First-principles data

## HgGa4As4Se (space group R3m)
r2SCAN+rVV10 results
elastic constant (C11): 125 GPa
elastic constant (C12): 40.6 GPa
elastic constant (C13): 37.6 GPa
elastic constant (C33): 150 GPa
elastic constant (C44): 32.7 GPa
elastic constant (C14): -11.1 GPa

## La3ScSe6 (space group Cmc2_1)
r2SCAN+rVV10 results
energy above hull: 103 meV/atom
cohesive energy: 5.49 eV/atom
density: 5.18 g/cm³

## Na3TiV3O8 (space group C2/m)
r2SCAN+U results
theoretical band gap: 0.97 eV

## C15H12N4O4S (space group P-1)
r2SCAN+rVV10 results
electrons per atom (filled shells, N 2p): 3.1
band centre from the valence band top (filled shells, N 2p): -5.53 eV
electrons per atom (filled shells, S 3p): 3.7
band centre from the valence band top (filled shells, S 3p): -3.93 eV

## CoNiPd3 (space group P2_1/m)
r2SCAN with spin–orbit coupling results
spin magnetisation: 0.67 T

## ordered InSe0.5S0.5 (space group P3m1)
r2SCAN+rVV10 results
electron mass (in the ab plane): 0.21 m_e
electron mass (along c): 0.24 m_e

## TaRuSi (space group Pnma)
r2SCAN results
formation energy: -0.71 eV/atom

## Gd2H2I3Br (space group P3m1)
r2SCAN+rVV10 results
energy above hull: 4 meV/atom
cohesive energy: 3.86 eV/atom
density: 6.23 g/cm³
formation energy with spin-orbit coupling: -1.461 eV/atom

## Be2CuScTe4 (space group Ama2)
MVS results
hole mass (harmonic mean over directions): 1.110 m_e

## AgNbTe2 (space group Cm)
r2SCAN+rVV10 results
reflectance (450 nm): 41 %
reflectance (550 nm): 39 %
reflectance (633 nm): 39 %
reflectance (650 nm): 40 %

## PdPt2Cu (space group P4/mmm)
r2SCAN results
absorption of a small sphere in water (400 to 700 nm): 15 μm²/μm³
absorption of a small sphere in water (700 to 1350 nm): 2.8 μm²/μm³

## Ag2MgSnS4 (space group P-42m), mobile electrons
HSE06 with spin–orbit coupling results
highest power factor over relaxation time (300 K): 3.0 ×10¹⁰ W/(m K² s)
highest power factor over relaxation time (600 K): 9.8 ×10¹⁰ W/(m K² s)
highest power factor over relaxation time (900 K): 19 ×10¹⁰ W/(m K² s)

## cubic YMg (100) deposited on cubic MnS (100)
r2SCAN+rVV10 results
shortest distance across: 2.66 Å
interface dipole: -0.48 eV

## Sc2PtZn (space group Fm-3m)
r2SCAN results
colour CIELAB (L*): 63
colour CIELAB (a*): 16
colour CIELAB (b*): 2
colour CIELAB (C*): 16

## Zn4BeS5 (space group I-4m2)
r2SCAN results
bulk over shear modulus: 2.05
longitudinal sound speed: 5.91 km/s
transverse sound speed: 3.22 km/s
mean sound speed: 3.59 km/s
Debye temperature: 404 K
minimum lattice thermal conductivity: 0.98 W/(m K)

## C7H5CuN6S (space group P2_1/c)
r2SCAN+rVV10 results
energy above hull: 270 meV/atom
cohesive energy: 4.99 eV/atom
density: 2.04 g/cm³